Calculated properties

According to DFT (PBEsol), the Co-Fe compound CoFe (No. 221) has a conventional cell volume of 21.89 Å³ and a number of formula units Z of 1.